Within SevenNet-l3i5 (machine-learned potential), Ca2TiSnO6 (Pmm2) is found to have a unit cell volume (10 atoms) of 130.3 Å³.
Within DFT-PBE, Ge2SnTe3 (I4/mmm, tetragonal) is found to have a volume of the conventional unit cell of 349.9 Å³ and a number of formula units Z of 2.
Fe2P (P-62m) was studied in DFT (r2SCAN), where its conventional cell volume equals 98.55 Å³ and its number of formula units Z equals 3.
AuGaSe2 (P-4m2, tetragonal) was studied in DFT (r2SCAN), where its cell volume V (4 atoms) equals 98.42 Å³ and its volume per atom equals 24.61 Å³.
Nb4Ta (I4/m, tetragonal) was studied in BEEF-vdW, where its cell volume (10 atoms) equals 182.3 Å³ and its volume per atom equals 18.23 Å³.
Within PET-OMat-S (machine-learned potential), Al2Bi3In (P3m1, trigonal) is found to have a unit cell volume (6 atoms) of 214.5 Å³.
Fe2MoO6 (C2, monoclinic) was studied in r²SCAN+U, where its volume of the conventional unit cell equals 316.3 Å³, its number of atoms in the cell equals 18 and its volume per atom equals 17.57 Å³.
Within hybrid DFT (HSE06), Ga2LaTi2 (I4/mmm, tetragonal) (remark: doubtful) is found to have a cell volume V (10 atoms) of 214.7 Å³.
Within HSEsol, EuMg2Au (Cmcm) is found to have a volume of the unit cell (16 atoms) of 397.2 Å³.
Within HISS, La2NiPtZn4 (Amm2, orthorhombic) is found to have a cell volume (Z = 2) of 314.4 Å³.
Within DFT (r2SCAN), Li4Sn (R-3m, rhombohedral) is found to have a conventional cell volume (hexagonal axes) of 269.7 Å³ and a number of formula units Z of 3.
Within r²SCAN+rVV10, Co5PtTe12 (C2/m, monoclinic) is found to have a unit cell volume (36 atoms) of 846.7 Å³.
AlB4P5 (Fmm2, orthorhombic) was studied in PBE+D3(BJ), where its volume of the conventional unit cell equals 684.5 Å³ and its number of atoms in the cell equals 40.
LiO6RuSc2 (C2/m, monoclinic) was studied in SevenNet-l3i5 (machine-learned potential), where its volume of the unit cell (20 atoms) equals 232.8 Å³.
Within DFT-PBE, CdSSe2Zn2 (Cm, monoclinic) is found to have a cell volume V (12 atoms) of 289.7 Å³.
Cs2Pb2Se4Sr (C2/m, monoclinic) was studied in DFT-PBEsol, where its volume of the conventional unit cell (Z = 2) equals 635.8 Å³.
Within DFT (r2SCAN), Ga3InS4Te2 (Cm, monoclinic) is found to have a unit-cell volume of 551.8 Å³ and a number of atoms in the cell of 20.
BiCdCu15Ge7S32Zn8 (P1, triclinic) was studied in r²SCANh, where its volume of the conventional unit cell (64 atoms) equals 1224 Å³.
AsCu2PPb (P4mm, tetragonal) was studied in PET-OMat-S (machine-learned potential), where its unit cell volume (Z = 1) equals 106.0 Å³ and its volume per atom equals 21.20 Å³.
Within r²SCAN+rVV10, KTlSrCl6 (P-31c) is found to have a unit cell volume of 564.8 Å³ and a number of formula units Z of 2.
BrSV (I-4m2, tetragonal) was studied in DFT (r2SCAN), where its unit-cell volume (Z = 8) equals 529.4 Å³ and its volume per atom equals 22.06 Å³.
Within DFT (r2SCAN), B4HfRh4Ta (P1, triclinic) is found to have a conventional cell volume of 115.0 Å³ and a number of atoms in the cell of 10.
Rh7Zn (Fm-3m, cubic) was studied in DFT (r2SCAN), where its conventional cell volume equals 437.3 Å³, its number of atoms in the cell equals 32 and its volume per atom equals 13.67 Å³.
ScNbO4 (scandium orthoniobate) (I-4m2, tetragonal) was studied in DFT (r2SCAN), where its unit cell volume (12 atoms) equals 157.8 Å³.